First-principles data

## HfVAg (P4/nmm)
HSE06 results
cell volume: 104.3 Å³
number of atoms in the cell: 6

## LiYSSe (R3m)
PBEsol results
cell volume V (hexagonal axes, 12 atoms): 250.7 Å³

## Co6TaTi2 (C222)
MACE-MPA-0 (machine-learned potential) results
cell volume V: 226.3 Å³
number of atoms in the cell: 18

## copper selenate (CuSeO4) (Pnma)
r²SCAN results
unit cell volume: 297.6 Å³
number of atoms in the cell: 24
volume per atom: 12.40 Å³

## CuScZn2 (Fm-3m)
PBE results
volume of the conventional unit cell: 246.6 Å³
number of formula units Z: 4

## Au2ScSn2Y (P3m1)
PBEsol results
cell volume: 130.8 Å³
number of formula units Z: 1

## GeLiRuTa (F-43m)
r²SCAN results
unit cell volume (16 atoms): 225.1 Å³

## barium uranate (BaUO4) (I4_1/a)
r²SCAN results
volume of the conventional unit cell (Z = 4): 376.1 Å³

## Ba3S6Ta (C2/m)
r²SCAN results
volume of the conventional unit cell (20 atoms): 579.1 Å³

## GaIn2Mg5 (I4/mmm)
r²SCAN results
volume of the conventional unit cell: 343.4 Å³
number of atoms in the cell: 16

## H2K2Pd (I4/mmm)
TM results
volume of the unit cell: 199.0 Å³
number of formula units Z: 2
volume per atom: 19.90 Å³

## Rh3Ti (P6_3/mmc)
r²SCAN results
unit cell volume (Z = 2): 111.9 Å³
volume per atom: 13.98 Å³

## In3PSb2 (Imm2)
AM05 results
volume of the unit cell (Z = 2): 378.4 Å³

## C2GeSi (P3m1)
GFN1-xTB (tight binding) results
conventional cell volume (8 atoms): 94.40 Å³
volume per atom: 11.80 Å³

## GePd4Si2SnZr4 (Pm)
r2SCAN+rVV10 results
volume of the conventional unit cell: 232.1 Å³
number of formula units Z: 1

## B2BaC2 (I4/mcm)
r²SCAN results
volume of the unit cell (Z = 4): 266.0 Å³
volume per atom: 13.30 Å³